First-principles data

With DFT (PBE), we obtain for Cs4HfSe4 (space group P-43m) (no spin) a volume of 44.3 Å³/atom.